DFT-HSE06 gives K3YbSi2O7 in P63/mcm a calculated band-gap energy of 4.55 eV. DFT-r2SCAN predicts that HgGa2O4 in Fd-3m has a calculated band-gap energy of 1.16 eV. r2SCAN+rVV10 gives anti-Ruddlesden-Popper Sr₄Sb₂O a calculated band-gap energy of 1.29 eV. DFT-HSE06 gives cubic Pt₂In₂O₇ in Fd3̄m a calculated band-gap energy of 3.82 eV. DFT-HSE06 predicts that Zn3S2Se in R3m (+3% biaxial strain in the (0001) plane) has a calculated band-gap energy of 2.72 eV. DFT-r2SCAN predicts that cubic HfZrCo₄ in F4̄3m has a calculated band-gap energy of 0.00 eV. DFT-HSE06 predicts that monoclinic Na₂MgZn₂Se₄ in C2/m has a calculated band-gap energy of 2.42 eV. DFT-HSE06 gives Na4Ga2S5 in P21/c a calculated band-gap energy of 3.68 eV.